Simulation summary

According to r²SCAN, Nb5GaSi2 (I4/mcm, no. 140) has a states at the Fermi level per eV per atom of its element (Nb 4d) of 0.38, a states at the Fermi level per eV per atom of its element (Ga 4s) of 0.007, a states at the Fermi level per eV per atom of its element (Ga 4p) of 0.043 and a states at the Fermi level per eV per atom of its element (Si 3p) of 0.064.
According to r²SCAN, Ni5CuGa2 (Pbam) has a states at the Fermi level per eV per atom of its element (Ni 3d) of 0.83, a states at the Fermi level per eV per atom of its element (Cu 3d) of 0.18, a states at the Fermi level per eV per atom of its element (Ga 4s) of 0.12 and a states at the Fermi level per eV per atom of its element (Ga 4p) of 0.14.
According to r²SCAN, La4Ag3Ga2 (P-3m1, no. 164) has a states at the Fermi level per eV per atom of its element (La 5d) of 1.35, a states at the Fermi level per eV per atom of its element (La 4f) of 0.15, a states at the Fermi level per eV per atom of its element (Ag 4d) of 0.083, a states at the Fermi level per eV per atom of its element (Ga 4s) of 0.036 and a states at the Fermi level per eV per atom of its element (Ga 4p) of 0.91.
At the r²SCAN level, MnPtAu2 (I4/mmm) shows a states at the Fermi level per eV per atom of its element (Mn 3d) of 0.22, a states at the Fermi level per eV per atom of its element (Pt 5d) of 0.30 and a states at the Fermi level per eV per atom of its element (Au 5d) of 0.088.
According to r²SCAN, SrIr4Zn8 (I4/mmm, no. 139) has a states at the Fermi level per eV per atom of its element (Sr 4d) of 0.34, a states at the Fermi level per eV per atom of its element (Ir 5d) of 0.54 and a states at the Fermi level per eV per atom of its element (Zn 3d) of 0.014.
At the r²SCAN level, Y2InN (Cmcm, no. 63) shows a states at the Fermi level per eV per atom of its element (Y 4d) of 0.45, a states at the Fermi level per eV per atom of its element (In 5s) of 0.016, a states at the Fermi level per eV per atom of its element (In 5p) of 0.20 and a states at the Fermi level per eV per atom of its element (N 2p) of 0.044.
According to r²SCAN+rVV10, La6SiBi2Te3 (C2/m, no. 12) has a states at the Fermi level per eV per atom of its element (Te 5p) of 0.058.
At the r²SCAN level, YZrRh2 (P4/mmm, no. 123) shows a states at the Fermi level per eV per atom of its element (Y 4d) of 0.35, a states at the Fermi level per eV per atom of its element (Zr 4d) of 0.92 and a states at the Fermi level per eV per atom of its element (Rh 4d) of 0.60.
At the r²SCAN level, HfTi5Ga6 (Immm, no. 71) shows a states at the Fermi level per eV per atom of its element (Hf 5d) of 0.68, a states at the Fermi level per eV per atom of its element (Ti 3d) of 1.08, a states at the Fermi level per eV per atom of its element (Ga 4s) of 0.020 and a states at the Fermi level per eV per atom of its element (Ga 4p) of 0.15.
According to r²SCAN+rVV10, La5BiTe5 (C2/m, no. 12) has a states at the Fermi level per eV per atom of its element (La 5d) of 0.63, a states at the Fermi level per eV per atom of its element (La 4f) of 0.10, a states at the Fermi level per eV per atom of its element (Bi 6s) of 0.002, a states at the Fermi level per eV per atom of its element (Bi 6p) of 0.076, a states at the Fermi level per eV per atom of its element (Te 5s) of 0.001 and a states at the Fermi level per eV per atom of its element (Te 5p) of 0.049.
According to r²SCAN, ScCo3C (Pm-3m, no. 221) has a states at the Fermi level per eV per atom of its element (Sc 3d) of 0.23, a states at the Fermi level per eV per atom of its element (Co 3d) of 0.49 and a states at the Fermi level per eV per atom of its element (C 2p) of 0.29.
At the r²SCAN level, ZrPtGa2 (Cmcm, no. 63) shows a states at the Fermi level per eV per atom of its element (Zr 4d) of 0.74, a states at the Fermi level per eV per atom of its element (Pt 5d) of 0.21, a states at the Fermi level per eV per atom of its element (Ga 4s) of 0.018 and a states at the Fermi level per eV per atom of its element (Ga 4p) of 0.13.
According to r²SCAN, ScAgGaSn (Pmmm, no. 47) has a states at the Fermi level per eV per atom of its element (Sc 3d) of 0.60, a states at the Fermi level per eV per atom of its element (Ag 4d) of 0.059, a states at the Fermi level per eV per atom of its element (Ga 4s) of 0.054, a states at the Fermi level per eV per atom of its element (Ga 4p) of 0.24, a states at the Fermi level per eV per atom of its element (Sn 5s) of 0.030 and a states at the Fermi level per eV per atom of its element (Sn 5p) of 0.21.
At the r²SCAN level, Fe4CuZn4 (I4/mmm, no. 139) shows a states at the Fermi level per eV per atom of its element (Fe 3d) of 0.58, a states at the Fermi level per eV per atom of its element (Cu 3d) of 0.084 and a states at the Fermi level per eV per atom of its element (Zn 3d) of 0.010.
According to r²SCAN, ScCoPtAl (F-43m, no. 216) has a states at the Fermi level per eV per atom of its element (Sc 3d) of 0.39, a states at the Fermi level per eV per atom of its element (Co 3d) of 0.20, a states at the Fermi level per eV per atom of its element (Pt 5d) of 0.12 and a states at the Fermi level per eV per atom of its element (Al 3p) of 0.22.
According to r²SCAN+rVV10, RuV2Te6 (C2/c, no. 15) has a states at the Fermi level per eV per atom of its element (Ru 4d) of 0.68, a states at the Fermi level per eV per atom of its element (V 3d) of 0.41, a states at the Fermi level per eV per atom of its element (Te 5s) of 0.008 and a states at the Fermi level per eV per atom of its element (Te 5p) of 0.16.
At the r²SCAN+rVV10 level, K4Ag3Br10 (I4/mmm, no. 139) shows a states at the Fermi level per eV per atom of its element (Ag 4d) of 0.43 and a states at the Fermi level per eV per atom of its element (Br 4p) of 0.34.
According to r²SCAN, Ca2NiCuSn4 (Amm2, no. 38) has a states at the Fermi level per eV per atom of its element (Ca 3d) of 0.26, a states at the Fermi level per eV per atom of its element (Ni 3d) of 0.44, a states at the Fermi level per eV per atom of its element (Cu 3d) of 0.12, a states at the Fermi level per eV per atom of its element (Sn 5s) of 0.048 and a states at the Fermi level per eV per atom of its element (Sn 5p) of 0.34.
At the r²SCAN level, YAg5Al7 (Imm2, no. 44) shows a states at the Fermi level per eV per atom of its element (Y 4d) of 0.65, a states at the Fermi level per eV per atom of its element (Ag 4d) of 0.046 and a states at the Fermi level per eV per atom of its element (Al 3p) of 0.21.
At the r²SCAN level, Zr3AgC (Cmcm, no. 63) shows a states at the Fermi level per eV per atom of its element (Zr 4d) of 0.81, a states at the Fermi level per eV per atom of its element (Ag 4d) of 0.082 and a states at the Fermi level per eV per atom of its element (C 2p) of 0.082.
According to r²SCAN, NiCu2Au (P4/mmm, no. 123) has a states at the Fermi level per eV per atom of its element (Ni 3d) of 0.67, a states at the Fermi level per eV per atom of its element (Cu 3d) of 0.13 and a states at the Fermi level per eV per atom of its element (Au 5d) of 0.051.
At the r²SCAN level, Ba3LaHf2O9 (P-3m1) shows a states at the Fermi level per eV per atom of its element (Ba 5d) of 0.039, a states at the Fermi level per eV per atom of its element (La 5d) of 0.019, a states at the Fermi level per eV per atom of its element (La 4f) of 0.059, a states at the Fermi level per eV per atom of its element (Hf 5d) of 0.014 and a states at the Fermi level per eV per atom of its element (O 2p) of 0.96.
At the r²SCAN level, La3Mg2Ga4 (C2/m, no. 12) shows a states at the Fermi level per eV per atom of its element (La 5d) of 0.79, a states at the Fermi level per eV per atom of its element (La 4f) of 0.068, a states at the Fermi level per eV per atom of its element (Ga 4s) of 0.015 and a states at the Fermi level per eV per atom of its element (Ga 4p) of 0.39.
According to r²SCAN, KBaBiPoO6 (P2_1/m, no. 11) has a states at the Fermi level per eV per atom of its element (Ba 5d) of 0.002, a states at the Fermi level per eV per atom of its element (Bi 6s) of 0.18, a states at the Fermi level per eV per atom of its element (Bi 6p) of 0.032, a states at the Fermi level per eV per atom of its element (Po 6p) of 0.018 and a states at the Fermi level per eV per atom of its element (O 2p) of 0.11.